First-principles data

r²SCAN gives Cr1 F3 K1 (Pnma, orthorhombic) a net moment of 0.00 μB per formula unit.

GGA-PBEsol predicts that Mn1 Pd2 (Cmcm, orthorhombic) (remark: not the ground state) has a net moment of 4.45 μB per formula unit.